First-principles data

RbKLiTiOF5 in Imm2, #44 was studied in HSE06+BSE, where its exciton binding energy (lowest direct state) equals 4.105 eV.